Calculated properties

- Fe3 O8 Te1 (space group P2, #3): r2SCAN+U net spin magnetisation including spin-orbit coupling 4.00 μB per formula unit